{"compound": "SnGaCo", "space_group": "C2/m, monoclinic", "method": "r²SCAN", "electric field gradient Vzz at Co [×10²¹ V/m²]": 6.52, "EFG asymmetry parameter η at the Co site": 0.30, "size of the Co NMR quadrupolar coupling CQ [MHz]": 66.2, "frequency of the uppermost Co NQR line [MHz]": 14.1, "electric field gradient Vzz at Ga [×10²¹ V/m²]": -4.77, "EFG asymmetry parameter η at the Ga site": 0.55}
{"compound": "C4H9Br3FMnN", "space_group": "P2_1, monoclinic", "method": "r²SCAN+rVV10", "electric field gradient Vzz at N [×10²¹ V/m²]": 1.59, "EFG asymmetry parameter η at the N site": 0.74, "size of the N NMR quadrupolar coupling CQ [MHz]": 0.788, "frequency of the uppermost N NQR line [MHz]": 0.737, "electric field gradient Vzz at Mn [×10²¹ V/m²]": 0.87, "EFG asymmetry parameter η at the Mn site": 0.70}
{"compound": "YZnAl", "space_group": "Pnma", "method": "r²SCAN", "electric field gradient Vzz at Y [×10²¹ V/m²]": -3.70, "EFG asymmetry parameter η at the Y site": 0.48, "electric field gradient Vzz at Zn [×10²¹ V/m²]": 3.62, "EFG asymmetry parameter η at the Zn site": 0.08, "size of the Zn NMR quadrupolar coupling CQ [MHz]": 10.7, "frequency of the uppermost Zn NQR line [MHz]": 3.20}
{"compound": "Be2BaH6", "space_group": "C2/c, monoclinic", "method": "r²SCAN", "electric field gradient Vzz at Ba [×10²¹ V/m²]": 3.96, "EFG asymmetry parameter η at the Ba site": 0.53, "size of the Ba NMR quadrupolar coupling CQ [MHz]": 22.6, "frequency of the uppermost Ba NQR line [MHz]": 11.8, "electric field gradient Vzz at Be [×10²¹ V/m²]": -0.36, "EFG asymmetry parameter η at the Be site": 0.94}
{"compound": "SnFr2At2Cl2", "space_group": "I4/mmm, tetragonal", "method": "r²SCAN+rVV10", "electric field gradient Vzz at Cl [×10²¹ V/m²]": 10.2, "EFG asymmetry parameter η at the Cl site": 0.18, "size of the Cl NMR quadrupolar coupling CQ [MHz]": 20.2, "frequency of the uppermost Cl NQR line [MHz]": 10.2}
{"compound": "Ti5TaC6", "space_group": "C2/m", "method": "r²SCAN", "electric field gradient Vzz at Ta [×10²¹ V/m²]": -0.49, "EFG asymmetry parameter η at the Ta site": 0.13, "size of the Ta NMR quadrupolar coupling CQ [MHz]": 37.8, "frequency of the uppermost Ta NQR line [MHz]": 8.08}
{"compound": "Mo3Ti2Si4", "space_group": "Pnma, orthorhombic", "method": "r²SCAN", "electric field gradient Vzz at Ti [×10²¹ V/m²]": -0.86, "EFG asymmetry parameter η at the Ti site": 0.40, "size of the Ti NMR quadrupolar coupling CQ [MHz]": 5.11, "frequency of the uppermost Ti NQR line [MHz]": 1.08}
{"compound": "Ga2Mo2Ti", "space_group": "P4/mbm, tetragonal", "method": "r²SCAN", "electric field gradient Vzz at Ti [×10²¹ V/m²]": -0.31, "EFG asymmetry parameter η at the Ti site": 0.00, "size of the Ti NMR quadrupolar coupling CQ [MHz]": 1.87, "frequency of the uppermost Ti NQR line [MHz]": 0.400, "electric field gradient Vzz at Mo [×10²¹ V/m²]": -3.97, "EFG asymmetry parameter η at the Mo site": 0.05}